Crystal & Symmetry & Case & Method & Remark & Result \\
\hline
CuGe$_{6}$Yb$_{2}$ & Amm2 & - & r2SCAN meta-GGA & - & lightness (L*) 82; CIELAB a* (+ red, − green) 2; b* 2; chroma (C*$_{ab}$) 3 \\
N$_{3}$ScW & R3c & hydrogen at an interstitial site, optimal growth conditions for forming the defect & r²SCAN with HSE06 band edges & - & formation energy at the VBM for charge state +1 -1.15 eV; formation energy at the VBM for charge state 0 1.28 eV; formation energy at the VBM for charge state -1 4.20 eV \\
AlInPd$_{5}$ & P4/mmm & - & r2SCAN meta-GGA & - & ΔE$_{f}$ -0.56 eV per atom \\
La2Pd2GeP & P-6m2 & - & r2SCAN meta-GGA & - & lightness (L*) 69; CIELAB a* (+ red, − green) 6; b* 2; chroma (C*$_{ab}$) 6 \\
BaMoO$_{4}$ & P2$_{1}$/m & hydrogen at an interstitial site & r²SCAN with HSE06 band edges & further charges may be stable & zero-phonon transition energy for hole capture by the q = -1 defect 3.82 eV; Franck–Condon shift for hole capture at charge -1 2.59 eV; average phonon energy for hole capture in charge state -1 29 meV; lower bound on the Huang–Rhys factor S for hole capture in charge state -1 90.7; classical activation energy for non-radiative capture of a hole by the defect with charge -1 0.15 eV; luminescence peak if a centre of charge -1 captures a hole radiatively 1.23 eV \\
Pnnm RuSb2(101) on Pmn21 Ag3PS4(100) & - & - & r²SCAN+rVV10 & - & ideal work of separation 1.15 J m-2; minimum interfacial distance 2.39 angstrom; interface dipole -0.0878 eV \\
BaO$_{7}$Si$_{2}$Zn$_{2}$ & Cmcm & - & r2SCAN meta-GGA & - & Raman shift of the strongest line 957 1/cm; Raman peak area percent (strongest line) 22; Raman scattering efficiency S of the strongest mode 20 ×10⁻⁹ per cm per sr; differential Raman cross section per unit volume summed over all lines 92 ×10⁻⁹ per cm per sr; mean ε$_{∞}$ 2.88 \\
Al$_{2}$Ga$_{4}$PSb$_{5}$ & P3m1 & - & SevenNet-0 (machine-learned potential) & - & modulus of rigidity (Hill average) 18.18 GPa; Young's modulus E in the Hill approximation 48.36 GPa; c$_{11}$ 71.65 GPa; c$_{12}$ 36.12 GPa; c$_{13}$ 32.77 GPa; c$_{33}$ 80.73 GPa \\
CoGe$_{4}$Ir$_{2}$ & - & (110) slab, ~10 Å thick, indexed on the ordered crystal's axes, outermost Ge replaced by Al & optB88-vdW & - & vacuum work function 4.67 eV \\
β-Ga$_{2}$O$_{3}$(010) covered by NiSi & - & - & r2SCAN meta-GGA & - & interfacial energy 0.31 J m-2 \\
IrTi$_{7}$ & I4/mmm & - & SevenNet-l3i5 (machine-learned potential) & doubtful: it relaxed to a cell whose proportions differ from the given one's by over 8%; without LO-TO splitting & top zone-centre optical mode 188 1/cm \\
β-NOTa & - & neutral vacancy on the nitrogen sublattice & r2SCAN meta-GGA & - & net moment change per monovacancy (ΔM$_{vac}$) 0.00 μ_B \\
Al$_{3}$CuSe$_{5}$ & P1 & conduction electrons & HSE06 + spin-orbit coupling & - & largest ratio of power factor to scattering time at 300 K 8.2 ×10¹⁰ W/(m K² s); largest ratio of power factor to scattering time at 600 K 25 ×10¹⁰ W/(m K² s); largest ratio of power factor to scattering time at 900 K 42 ×10¹⁰ W/(m K² s) \\
BaO$_{4}$Se & I4$_{1}$/a & - & r2SCAN meta-GGA & - & electron density-of-states effective mass 0.53 m₀; electron effective density of states (Nc) at 300 K 9.7e+18 cm^-3; energy offset of the second conduction band from the first 0.95 eV; effective mass of holes 5.1 m₀; hole DOS mass m$_{dh}$ 10 m₀; N$_{V}$ (300 K) 8e+20 cm^-3 \\
C28H22Cl2CuN6O2S2 & P-1 & - & r²SCAN+rVV10 & - & average net Bader charge per Cl atom -0.64 e \\
F$_{2}$FeO$_{4}$PSr & P2$_{1}$/c & - & r²SCAN+U & - & rigidity modulus 43.3 GPa; Young's modulus of elasticity 113 GPa; Poisson's ratio σ 0.30; mass density 4.19 g/cm3; bulk modulus 90.6 GPa; universal anisotropic index 0.54 \\
F$_{2}$Mg$_{2}$O$_{3}$Se & Pnma & vacancy on the fluorine sublattice & HSE06 hybrid DFT & further charges may be stable & E(+/0) - E$_{VBM}$ 5.05 eV; E$_{CBM}$ - E(+/0) 1.76 eV; E(0/-) - E$_{VBM}$ 5.33 eV; E$_{CBM}$ - E(0/-) 1.48 eV \\
Mo$_{3}$Rh$_{5}$ & Amm2 & - & r2SCAN meta-GGA & metallic, and in good metals electrons carry most of the heat & electron thermal conductivity k$_{e}$ at 300 K (WF law) 24 W/(m·K); B/G 1.95; longitudinal sound velocity v$_{L}$ 6.47 km s⁻¹; transverse wave speed c$_{T}$ 3.57 km s⁻¹; Debye sound velocity v$_{D}$ 3.97 km s⁻¹; Debye temperature (Θ$_{D}$) 488 K; lower limit of lattice thermal conductivity 1.3 W/(m·K) \\
K3Cu3Ta2S8 & C2/c & - & r²SCAN+rVV10 & - & splitting of the top two valence bands 0.00 eV \\
B$_{2}$Li$_{2}$S$_{7}$ & C2/c & - & r²SCAN shifted to the HSE06 gap & - & refractive index at 15° from [001] at a wavelength of 589 nm 2.16; RI at 589 nm (along b) 2.17; RI at 589 nm (vibration direction 46° from a) 2.48 \\
GaMn$_{2}$W & Fm-3m & - & r2SCAN meta-GGA & - & occupation n_3d per Mn atom 5.7; band center ε_3d − E$_{F}$ of occupied Mn states -2.90 eV; occupation n_5d per W atom 5.1; band center ε_5d − E$_{F}$ of occupied W states -2.93 eV; occupation n_4s per Ga atom 1.2; band center ε_4s − E$_{F}$ of occupied Ga states -7.96 eV \\
C12H13F3N2O5 & P1 & - & r²SCAN+rVV10 & - & bulk modulus 15.4 GPa \\
K2Dy2PaS6 & C2/m & - & HSE06 hybrid DFT & 4f levels left out & theoretical E$_{g}$ 1.94 eV \\
LuSe$_{2}$Tl & R-3m & - & r²SCAN+rVV10 & - & occupation n_4p per Se atom 4.6; centroid of the occupied Se 4p PDOS (E$_{VBM}$ = 0) -2.90 eV \\